First-principles data

monolayer MoSSe (Se side down) on ZrSiSe | r2SCAN+rVV10 | energy per unit area to separate the interface into unrelaxed slabs: 0.296 J m-2 | interface distance d: 3.461 Å | contact work function: 4.918 eV | vacuum level (VL) shift due to the added sheet: 0.788 eV
WS₂ monolayer contacted by Mo(110) | r2SCAN+rVV10 | energy per unit area to separate the interface into unrelaxed slabs: 1.607 J m-2 | interface distance d: 2.384 Å | contact work function: 4.703 eV | vacuum level (VL) shift due to the added sheet: -0.172 eV
MoS₂ monolayer contacted by Ru(101̄0) | r2SCAN+rVV10 | energy per unit area to separate the interface into unrelaxed slabs: 1.88 J m-2 | interface distance d: 2.18 Å | contact work function: 4.83 eV | vacuum level (VL) shift due to the added sheet: 0.155 eV
phosphorene monolayer contacted by NbC(100) | r2SCAN+rVV10 | energy per unit area to separate the interface into unrelaxed slabs: 0.985 J m-2 | interface distance d: 2.908 Å | contact work function: 3.720 eV | vacuum level (VL) shift due to the added sheet: 0.523 eV